Calculated properties

compound; symmetry; case; theory; remark; result
Ba3Zn5In2O11; F-43m; electrons; HSE06 + SOC; -; "Seebeck coefficient S at T = 300 K and doping concentration 1e+18 cm⁻³ -335 μV/K; Seebeck coefficient S at T = 300 K and doping concentration 1e+19 cm⁻³ -153 μV/K; Seebeck coefficient S at T = 300 K and doping concentration 1e+20 cm⁻³ -42 μV/K"
Cu2O; Fd-3m, cubic; hole carriers; r2SCAN + SOC; The undoped crystal's own electrons and holes change the coefficient by 10 μV/K or more up to 10¹⁸ per cm³ at 900 K, and the second set's often at heavier doping and lower temperature too. Those values hang on the gap, and on giving electrons and holes the same relaxation time. r2SCAN usually makes a gap too narrow. HSE06 gives these bands a gap of 2.55 eV; "Seebeck coefficient S at T = 300 K and doping concentration 1e+18 cm⁻³ 558 μV/K; Seebeck coefficient S at T = 300 K and doping concentration 1e+19 cm⁻³ 362 μV/K; Seebeck coefficient S at T = 300 K and doping concentration 1e+20 cm⁻³ 184 μV/K; Seebeck coefficient S at T = 300 K and doping concentration 1e+21 cm⁻³ 88 μV/K"
GeSi7O16; P3121; electrons; HSE06 + SOC; -; "Seebeck coefficient S at T = 300 K and doping concentration 1e+18 cm⁻³ -413 μV/K; Seebeck coefficient S at T = 300 K and doping concentration 1e+19 cm⁻³ -220 μV/K; Seebeck coefficient S at T = 300 K and doping concentration 1e+20 cm⁻³ -72 μV/K"
Ca4Nb2O9; P21/c, monoclinic; electron transport; r2SCAN + SOC; -; "Seebeck coefficient S at T = 300 K and doping concentration 1e+18 cm⁻³ -575 μV/K; Seebeck coefficient S at T = 300 K and doping concentration 1e+19 cm⁻³ -380 μV/K; Seebeck coefficient S at T = 300 K and doping concentration 1e+20 cm⁻³ -212 μV/K; Seebeck coefficient S at T = 300 K and doping concentration 1e+21 cm⁻³ -87 μV/K"
C; R-3m, rhombohedral; hole carriers; HSE06 + SOC; -; "Seebeck coefficient S at T = 300 K and doping concentration 1e+18 cm⁻³ -3 μV/K; Seebeck coefficient S at T = 300 K and doping concentration 1e+19 cm⁻³ 8 μV/K; Seebeck coefficient S at T = 300 K and doping concentration 1e+20 cm⁻³ 55 μV/K"
SrS; Pm-3m; electrons; HSE06 + SOC; -; "Seebeck coefficient S at T = 300 K and doping concentration 1e+18 cm⁻³ -472 μV/K; Seebeck coefficient S at T = 300 K and doping concentration 1e+19 cm⁻³ -278 μV/K; Seebeck coefficient S at T = 300 K and doping concentration 1e+20 cm⁻³ -121 μV/K; Seebeck coefficient S at T = 300 K and doping concentration 1e+21 cm⁻³ -42 μV/K"
S2Te; C2, monoclinic; electron transport; HSE06 + SOC; -; "Seebeck coefficient S at T = 300 K and doping concentration 1e+18 cm⁻³ -511 μV/K; Seebeck coefficient S at T = 300 K and doping concentration 1e+19 cm⁻³ -317 μV/K; Seebeck coefficient S at T = 300 K and doping concentration 1e+20 cm⁻³ -147 μV/K; Seebeck coefficient S at T = 300 K and doping concentration 1e+21 cm⁻³ -55 μV/K"
BBiO3; P21/c, monoclinic; hole carriers; r2SCAN + SOC; -; "Seebeck coefficient S at T = 300 K and doping concentration 1e+18 cm⁻³ 520 μV/K; Seebeck coefficient S at T = 300 K and doping concentration 1e+19 cm⁻³ 324 μV/K; Seebeck coefficient S at T = 300 K and doping concentration 1e+20 cm⁻³ 147 μV/K; Seebeck coefficient S at T = 300 K and doping concentration 1e+21 cm⁻³ 52 μV/K"
S2Ti; P63mc, hexagonal; hole carriers; r2SCAN + SOC; The undoped crystal's own electrons and holes change the coefficient by 10 μV/K or more up to 10¹⁸ per cm³ at 300 K, up to 10²⁰ at 600 K and up to 10²⁰ at 900 K, and the second set's often at heavier doping and lower temperature too. Those values hang on the gap, and on giving electrons and holes the same relaxation time. r2SCAN usually makes a gap too narrow. HSE06 gives these bands a gap of 0.68 eV; "Seebeck coefficient S at T = 300 K and doping concentration 1e+18 cm⁻³ 271 μV/K; Seebeck coefficient S at T = 300 K and doping concentration 1e+19 cm⁻³ 231 μV/K; Seebeck coefficient S at T = 300 K and doping concentration 1e+20 cm⁻³ 104 μV/K; Seebeck coefficient S at T = 300 K and doping concentration 1e+21 cm⁻³ 37 μV/K"
ordered Hg0.75Cd0.25S; I-42m, tetragonal; electron transport; HSE06 + SOC; -; "Seebeck coefficient S at T = 300 K and doping concentration 1e+18 cm⁻³ -190 μV/K; Seebeck coefficient S at T = 300 K and doping concentration 1e+19 cm⁻³ -62 μV/K"
Ru2Ge3; P-4c2; holes; HSE06 + SOC; -; "Seebeck coefficient S at T = 300 K and doping concentration 1e+18 cm⁻³ 333 μV/K; Seebeck coefficient S at T = 300 K and doping concentration 1e+19 cm⁻³ 152 μV/K; Seebeck coefficient S at T = 300 K and doping concentration 1e+20 cm⁻³ 42 μV/K"
beta-InSe; P63/mmc, hexagonal; hole carriers; HSE06 + SOC; -; "Seebeck coefficient S at T = 300 K and doping concentration 1e+18 cm⁻³ 426 μV/K; Seebeck coefficient S at T = 300 K and doping concentration 1e+19 cm⁻³ 234 μV/K; Seebeck coefficient S at T = 300 K and doping concentration 1e+20 cm⁻³ 81 μV/K"
GeOSe; P21/c, monoclinic; hole carriers; r2SCAN + SOC; -; "Seebeck coefficient S at T = 300 K and doping concentration 1e+18 cm⁻³ 655 μV/K; Seebeck coefficient S at T = 300 K and doping concentration 1e+19 cm⁻³ 457 μV/K; Seebeck coefficient S at T = 300 K and doping concentration 1e+20 cm⁻³ 262 μV/K; Seebeck coefficient S at T = 300 K and doping concentration 1e+21 cm⁻³ 89 μV/K"
CaIn2O4; Pnma; electrons; HSE06 + SOC; -; "Seebeck coefficient S at T = 300 K and doping concentration 1e+18 cm⁻³ -332 μV/K; Seebeck coefficient S at T = 300 K and doping concentration 1e+19 cm⁻³ -150 μV/K; Seebeck coefficient S at T = 300 K and doping concentration 1e+20 cm⁻³ -41 μV/K"
thortveitite-type O7V2Zn2; -; hole carriers; r2SCAN + SOC; -; "Seebeck coefficient S at T = 300 K and doping concentration 1e+18 cm⁻³ 660 μV/K; Seebeck coefficient S at T = 300 K and doping concentration 1e+19 cm⁻³ 463 μV/K; Seebeck coefficient S at T = 300 K and doping concentration 1e+20 cm⁻³ 271 μV/K; Seebeck coefficient S at T = 300 K and doping concentration 1e+21 cm⁻³ 115 μV/K"
ordered Na0.5Li2.5Sn2; R3m, rhombohedral; hole carriers; HSE06 + SOC; -; "Seebeck coefficient S at T = 300 K and doping concentration 1e+18 cm⁻³ -9 μV/K; Seebeck coefficient S at T = 300 K and doping concentration 1e+19 cm⁻³ -9 μV/K; Seebeck coefficient S at T = 300 K and doping concentration 1e+20 cm⁻³ -9 μV/K"
CsIOF4; Pnma; holes; r2SCAN + SOC; The holes are so heavy that they may hop rather than move in bands, which the calculation assumes; "Seebeck coefficient S at T = 300 K and doping concentration 1e+18 cm⁻³ 782 μV/K; Seebeck coefficient S at T = 300 K and doping concentration 1e+19 cm⁻³ 584 μV/K; Seebeck coefficient S at T = 300 K and doping concentration 1e+20 cm⁻³ 386 μV/K; Seebeck coefficient S at T = 300 K and doping concentration 1e+21 cm⁻³ 188 μV/K"
AuNSr2; Cmcm, orthorhombic; electron transport; HSE06 + SOC; -; "Seebeck coefficient S at T = 300 K and doping concentration 1e+18 cm⁻³ -20 μV/K; Seebeck coefficient S at T = 300 K and doping concentration 1e+19 cm⁻³ -100 μV/K; Seebeck coefficient S at T = 300 K and doping concentration 1e+20 cm⁻³ -132 μV/K; Seebeck coefficient S at T = 300 K and doping concentration 1e+21 cm⁻³ -8 μV/K"
ordered Mg0.75Cd0.25Te; P-4m2, tetragonal; electron transport; r2SCAN + SOC; -; "Seebeck coefficient S at T = 300 K and doping concentration 1e+18 cm⁻³ -280 μV/K; Seebeck coefficient S at T = 300 K and doping concentration 1e+19 cm⁻³ -112 μV/K; Seebeck coefficient S at T = 300 K and doping concentration 1e+20 cm⁻³ -29 μV/K"
CuTaO3; Pnma; holes; r2SCAN + SOC; "The undoped crystal's own electrons and holes change the coefficient by 10 μV/K or more up to 10¹⁸ per cm³ at 600 K and up to 10²⁰ at 900 K, and the second set's often at heavier doping and lower temperature too. Those values, of which some even have their sign reversed, hang on the gap, and on giving electrons and holes the same relaxation time. r2SCAN usually makes a gap too narrow. HSE06 gives these bands a gap of 2.03 eV; The holes are so heavy that they may hop rather than move in bands, which the calculation assumes"; "Seebeck coefficient S at T = 300 K and doping concentration 1e+18 cm⁻³ 793 μV/K; Seebeck coefficient S at T = 300 K and doping concentration 1e+19 cm⁻³ 595 μV/K; Seebeck coefficient S at T = 300 K and doping concentration 1e+20 cm⁻³ 397 μV/K; Seebeck coefficient S at T = 300 K and doping concentration 1e+21 cm⁻³ 203 μV/K"
ordered Mg0.125Cd0.875O; P3m1, trigonal; electron transport; HSE06 + SOC; -; "Seebeck coefficient S at T = 300 K and doping concentration 1e+18 cm⁻³ -295 μV/K; Seebeck coefficient S at T = 300 K and doping concentration 1e+19 cm⁻³ -122 μV/K; Seebeck coefficient S at T = 300 K and doping concentration 1e+20 cm⁻³ -33 μV/K"
Cd2ClP3; C2/c, monoclinic; hole carriers; r2SCAN + SOC; -; "Seebeck coefficient S at T = 300 K and doping concentration 1e+18 cm⁻³ 478 μV/K; Seebeck coefficient S at T = 300 K and doping concentration 1e+19 cm⁻³ 284 μV/K; Seebeck coefficient S at T = 300 K and doping concentration 1e+20 cm⁻³ 119 μV/K; Seebeck coefficient S at T = 300 K and doping concentration 1e+21 cm⁻³ 48 μV/K"
Ba2H6Pt; Cmce, orthorhombic; hole carriers; HSE06 + SOC; -; "Seebeck coefficient S at T = 300 K and doping concentration 1e+18 cm⁻³ 732 μV/K; Seebeck coefficient S at T = 300 K and doping concentration 1e+19 cm⁻³ 534 μV/K; Seebeck coefficient S at T = 300 K and doping concentration 1e+20 cm⁻³ 334 μV/K; Seebeck coefficient S at T = 300 K and doping concentration 1e+21 cm⁻³ 127 μV/K"
In2Se3; P-3m1; electrons; HSE06 + SOC; -; "Seebeck coefficient S at T = 300 K and doping concentration 1e+18 cm⁻³ -419 μV/K; Seebeck coefficient S at T = 300 K and doping concentration 1e+19 cm⁻³ -227 μV/K; Seebeck coefficient S at T = 300 K and doping concentration 1e+20 cm⁻³ -77 μV/K"